Calculations on hexagonal V2Ni3Ge (No. 194) with r²SCAN yield a site moments (V) of 1.36 μB, a site moments (Ni) of 0.40 μB and a site moments (Ge) of -0.05 μB.

With r²SCAN, we obtain for Ca2ScPt7As3 (I-4m2) an absorption of a small sphere in water (400 to 700 nm) of 16 μm²/μm³ and an absorption of a small sphere in water (700 to 1350 nm) of 3.9 μm²/μm³.

Calculations on orthorhombic Cd2ZnS3 (No. 36) (temperature: 300, mass of: Cd, mass: 200.6) with Boltzmann equation in r²SCAN, with Cd's mass set to 200.6 yield a mean lattice thermal conductivity at 300 K by the Boltzmann equation in r2SCAN, with one element's mass changed of 5.65 W/(m K), a lattice thermal conductivity in its best direction at 300 K by the Boltzmann equation in r2SCAN, with one element's mass changed of 6.08 W/(m K), a lattice thermal conductivity in its worst direction at 300 K by the Boltzmann equation in r2SCAN, with one element's mass changed of 5.30 W/(m K), a ratio of the best direction's lattice thermal conductivity to the worst's at 300 K by the Boltzmann equation in r2SCAN, with one element's mass changed of 1.15, a mean lattice thermal conductivity with one isotope of each element at 300 K by the Boltzmann equation in r2SCAN, with one element's mass changed of 5.86 W/(m K) and a mean width of the phonons, as a share of their frequency, at 300 K by the Boltzmann equation in r2SCAN, with one element's mass changed of 1.00 %.

With r²SCAN, we obtain for LaRhPtIn2 (P4/nmm) a reflectance (450 nm) of 46 %, a reflectance (550 nm) of 52 %, a reflectance (633 nm) of 54 % and a reflectance (650 nm) of 54 %.

With r²SCAN+U, we obtain for Li3V2O2(PO4)2 (P-1) an electron mass (at 4° from c) of 1.2 m_e, an electron mass (at 24° from the normal to the bc plane) of 5.6 m_e and an electron mass (at 15° from [1−10]) of 30 m_e.

Calculations on a randomly substituted solid solution of Sn0.625Ge0.375Se (No. 62) with HSE yield a theoretical band gap with spin-orbit coupling of 1.16 eV, a theoretical least direct gap of 1.56 eV and a theoretical gap bowing of 0.16 eV.

With r²SCAN+U, we obtain for hexagonal lithium manganese borate a magnetic moment of 0.00 μB/atom.

Calculations on Fe substituting for Al in rhombohedral CdAlAsSe (No. 160) (in the growth that favours it most) with r²SCAN+rVV10 with HSE06 band edges yield a formation energy with Fermi level at valence band top (charge +2) of 1.75 eV, a formation energy with Fermi level at valence band top (charge +1) of 1.25 eV, a formation energy with Fermi level at valence band top (charge 0) of 1.16 eV, a formation energy with Fermi level at valence band top (charge -1) of 2.45 eV and a formation energy with Fermi level at valence band top (charge -2) of 4.99 eV.